{"formula": "ε-Cu3Sn", "sg": "Pmmn, #59", "xc": "the bands' velocities (r2SCAN, with PBEsol's spin-orbit correction)", "r²SCAN intraband plasma frequency with spin-orbit coupling correction, if any [eV]": 7.42}